Simulation summary

CuNi3Se8 (C2/m) was studied in r2SCAN meta-GGA, where its principal component of the electric field gradient at the copper site equals 0.67 ×10²¹ V/m², its EFG asymmetry parameter η at the Cu site equals 0.63, its abs(CQ) for Cu equals 3.55 MHz and its highest-frequency Cu NQR line equals 1.89 MHz. NiGa2Se4 (P1) was studied in HSE06 hybrid DFT, where its theoretical VBM–CBM gap equals 1.9 eV. Within r²SCAN shifted to the HSE06 gap, RbTl2PuF6 (P2_1/c) is found to have a zero-frequency electronic refractive index of 1.63, an electronic dielectric constant of 2.66, a refractive index at a wavelength of 589 nm of 1.66, a long-wavelength refractive-index anisotropy of 0.023, a Δn at 589 nm of 0.027 and a V-number of 33. Ba2MnSbSe5 (Cmc2_1) was studied in r²SCAN+rVV10, where its mean net atomic charge of Ba from Bader analysis equals 1.45 e, its mean net atomic charge of Mn from Bader analysis equals 1.10 e, its mean net atomic charge of Sb from Bader analysis equals 1.04 e and its mean net atomic charge of Se from Bader analysis equals -1.01 e. Within r2SCAN meta-GGA, Li2CePmSe4 (P2/m) (remark: 4f levels left out) is found to have an E above hull of 0.0 meV per atom, a volumetric mass density of 5.10 g/cc and a M_tot (excl. Pm 4f) of 0.00 μB per formula unit. Y4AlGaSn4 (Pmmn) (periodic 2/2 multilayer) was studied in r2SCAN meta-GGA, where its mean interatomic distance between aluminum and its 8 nearest neighbouring atoms equals 3.059 Å. TeSeO4 (Cc) was studied in HSE06, on the structure from r²SCAN+rVV10, of the electrons alone, at long wavelengths, where its HSE06 birefringence equals 0.364 and its HSE06 refractive index equals 2.056. Within r2SCAN meta-GGA, Ti4C2ON (R-3m) is found to have an ε′(633 nm) of -1.6 and an absorptive part ε2 of the complex permittivity for 633 nm light of 4.8. Within PET-OMat-S (machine-learned potential), MnNbPt2 (P4/mmm) is found to have a lowest zone-center optical phonon frequency (negative if imaginary) of 82.59 cm-1. a film of Im-3m Nb(100) on P2_1/c La2SiO5(100) was studied in r²SCAN+rVV10, where its minimum interfacial distance equals 2.10 Å and its dipole potential step across the interface equals 2.30 eV. KCr2SnO8 (P1) was studied in r²SCAN+U, where its electron mass in a direction 6° away from the perpendicular to the b–c plane equals 8.2 mₑ, its electron effective mass me* (14° off the b-axis) equals 12 mₑ and its electron mass 12° off the ab-plane normal equals 26 mₑ. Within r2SCAN meta-GGA, Y5In2Si (Pbam) is found to have a nearest-neighbour Y–Si distance of 2.93 Å and a nearest-neighbour Y–In distance of 3.17 Å. C14H14O4 (P2_1) was studied in r²SCAN+rVV10, where its mh* along a equals 1.5 mₑ and its hole eff. mass (b direction) equals 4.3 mₑ. Within HSE06 hybrid DFT, a (001)-oriented film of SrPd4Bi2 (thickness ≈ 11 Å, indices referred to the ordered cell, Sb substituted for the outermost Bi) is found to have a mean density of states in a window of roughly ±0.2 eV centred on EF of 0.405 states/eV per atom. Within r2SCAN meta-GGA, RbTaV2O8 (Pnma) is found to have a 2p orbital population per O atom (occupied states) of 4.8 and an oxygen 2p band centre (filled states only, valence band top at zero) of -1.94 eV. WAlS4 (Cmmm) was studied in r2SCAN meta-GGA, where its mean density of states in a window of roughly ±0.2 eV centred on EF equals 0.582 states/eV per atom. RaSrSTe (R3m) was studied in B3LYP, where its theoretical min. direct gap equals 3.468 eV. Antisite Cd on the Se sublattice in Mg2CdSe3 (Cc) (Wyckoff site 4a, x = 0.37, y = 0.09, z = 0.12) was studied in HSE06 hybrid DFT, where its ε(4+/3+) − Ev equals 0.02 eV, its Ec − ε(4+/3+) equals 2.87 eV, its ε(3+/2+) − Ev equals 0.12 eV, its Ec − ε(3+/2+) equals 2.77 eV, its ε(2+/+) − Ev equals 1.90 eV and its Ec − ε(2+/+) equals 0.99 eV. Y2MgCo (P4/mmm) was studied in r2SCAN meta-GGA, where its volume-normalised absorption cross-section of a small spherical particle in water over 400–700 nm equals 19 μm²/μm³ and its volume-normalised absorption cross-section of a small spherical particle in water over 700–1350 nm equals 7.2 μm²/μm³. La3O4At (P4/mmm) was studied in SG4, where its Voigt–Reuss–Hill shear modulus equals 31.38 GPa, its Young's modulus (Voigt–Reuss–Hill average) equals 79.53 GPa, its second-order elastic constant C11 equals 147.9 GPa, its second-order elastic constant C12 equals 52.13 GPa and its second-order elastic constant C13 equals 26.08 GPa. WCr5Ir6 (P2/m) was studied in r2SCAN meta-GGA, where its 5d orbital population per W atom (occupied states) equals 4.8, its occupied W 5d band centre relative to EF equals -3.54 eV, its 3d orbital population per Cr atom (occupied states) equals 5.0, its occupied Cr 3d band centre relative to EF equals -2.04 eV, its 5d orbital population per Ir atom (occupied states) equals 7.9 and its occupied Ir 5d band centre relative to EF equals -3.32 eV. Cu2CdSiSe4 (I-42m) was studied in HSE06 + spin-orbit coupling, where its electrical conductivity per relaxation time σ/τ of the undoped material at 900 K equals 0.00072 ×10¹⁸ per Ω m s. Within DFT-LDA, Ta2Si (P-3m1) (-3% biaxial strain in the (10-10) plane, other dimensions held) is found to have a mean density of states in a window of roughly ±0.2 eV centred on EF of 0.423 states/eV per atom and a Fermi-surface average of vF of 5.469 10⁵ m/s. RhPdBi2 (P-3m1) was studied in r2SCAN meta-GGA, where its volume-normalised absorption cross-section of a small spherical particle in water over 400–700 nm equals 18 μm²/μm³ and its volume-normalised absorption cross-section of a small spherical particle in water over 700–1350 nm equals 3.8 μm²/μm³. BaCaTi2O6 (P4/mmm) was studied in HSE06 with spin-orbit coupling where it matters, at 300 K, where its density of states effective mass for electrons mde with the HSE06 hybrid functional equals 1.69 mₑ. Within r2SCAN meta-GGA, HfO2 (P42/nmc) is found to have a dν/dP of the highest-wavenumber mode of 3.0 cm-1/GPa, a Grüneisen parameter of the highest-frequency mode of 0.87, a lowest mode gamma of vibrations at 50 cm-1 or higher of -1.48 and a K of 194 GPa. Measurements on HfO2 (PbCl2 type, Pnma) find a bulk modulus of 340 GPa. Within HSE06 hybrid DFT, TaW4 (I4/m) (remark: doubtful: it includes the strain energy of another functional's geometry) is found to have a ΔEf of -0.1 eV atom⁻¹. Within WC, Au5Bi (P2/m) is found to have a mean density of states in a window of roughly ±0.2 eV centred on EF of 0.325 states/eV per atom. Within r²SCAN+rVV10, NaSr2InCl6 (R3) is found to have a conduction-band effective mass of 1.20 mₑ. Within r²SCAN+U, CsMnPO3F3 (C222_1) is found to have a mean net atomic charge of Cs from Bader analysis of 0.93 e, a mean net atomic charge of Mn from Bader analysis of 2.01 e, a mean net atomic charge of P from Bader analysis of 3.90 e, a mean net atomic charge of O from Bader analysis of -1.51 e and a mean net atomic charge of F from Bader analysis of -0.77 e. Within r2SCAN meta-GGA, SrGa4S7 (Pmn2_1) is found to have a mean atoms-in-molecules (AIM) basin volume for Sr of 22.8 Å3, a mean atoms-in-molecules (AIM) basin volume for Ga of 12.2 Å3 and a mean atoms-in-molecules (AIM) basin volume for S of 29.6 Å3. Within r²SCAN+rVV10, C13H20Br2N4Ni (P-1) is found to have a Js of 0.060 T.